DFT results

Ga$_4$BAs$_5$ (space group I$\bar{4}$m2), +2% strain along [100], no Poisson relaxation by HSE06 => lowest Γ-point phonon frequency excluding acoustic modes (imaginary reported as negative) 65.73 cm⁻¹